## Nb2Rh2B3 (space group Cm, No. 8)
r²SCAN results
magnetic moment: 0.00 μB/atom

## AuSc4N3 (space group P63/mmc, No. 194)
r²SCAN results
average Bader charge of Au: -1.30 e
average Bader charge of Sc: 1.77 e
average Bader charge of N: -1.93 e